DFT results

Pt₄SrP₆ (C2/c), conduction electrons | r2SCAN + SOC (remark: The undoped crystal's own electrons and holes change the coefficient by 10 μV/K or more up to 10¹⁸ per cm³ at 600 K and up to 10¹⁹ at 900 K, and the second set's often at heavier doping and lower temperature too. Those values hang on the gap, and on giving electrons and holes the same relaxation time. r2SCAN usually makes a gap too narrow. HSE06 gives these bands a gap of 0.84 eV) | Seebeck coefficient S at T = 300 K and doping concentration 1e+18 cm⁻³ -425 μV K⁻¹ | Seebeck coefficient S at T = 300 K and doping concentration 1e+19 cm⁻³ -233 μV K⁻¹ | Seebeck coefficient S at T = 300 K and doping concentration 1e+20 cm⁻³ -81 μV K⁻¹ | Seebeck coefficient S at T = 300 K and doping concentration 1e+21 cm⁻³ -29 μV K⁻¹
HgNd₂O₄ (C2/m), conduction electrons | r2SCAN + SOC | Seebeck coefficient S at T = 300 K and doping concentration 1e+18 cm⁻³ -533 μV K⁻¹ | Seebeck coefficient S at T = 300 K and doping concentration 1e+19 cm⁻³ -336 μV K⁻¹ | Seebeck coefficient S at T = 300 K and doping concentration 1e+20 cm⁻³ -155 μV K⁻¹ | Seebeck coefficient S at T = 300 K and doping concentration 1e+21 cm⁻³ -32 μV K⁻¹
Sr₄OF₆ (P4₂/nmc), mobile holes (h⁺) | r2SCAN + SOC (remark: The holes are so heavy that they may hop rather than move in bands, which the calculation assumes) | Seebeck coefficient S at T = 300 K and doping concentration 1e+18 cm⁻³ 868 μV K⁻¹ | Seebeck coefficient S at T = 300 K and doping concentration 1e+19 cm⁻³ 669 μV K⁻¹ | Seebeck coefficient S at T = 300 K and doping concentration 1e+20 cm⁻³ 471 μV K⁻¹ | Seebeck coefficient S at T = 300 K and doping concentration 1e+21 cm⁻³ 271 μV K⁻¹
defect chalcopyrite In₂CdTe₄ (I4̄), mobile holes (h⁺) | HSE06 + SOC | Seebeck coefficient S at T = 300 K and doping concentration 1e+18 cm⁻³ 390 μV K⁻¹ | Seebeck coefficient S at T = 300 K and doping concentration 1e+19 cm⁻³ 220 μV K⁻¹ | Seebeck coefficient S at T = 300 K and doping concentration 1e+20 cm⁻³ 112 μV K⁻¹ | Seebeck coefficient S at T = 300 K and doping concentration 1e+21 cm⁻³ 34 μV K⁻¹